Task: estimate the r²SCAN result for Y4In3SnN4 (space group P4/nmm).
Answer: average volume per atom 19 Å^3/atom

As measured, SrO (Fm-3m) has a bulk modulus of 87.3 GPa (298 K, adiabatic).
Q: What does r²SCAN give for rock-salt SrO (space group Fm-3m)?
A: The bulk modulus B$_{0}$ is 94 GPa.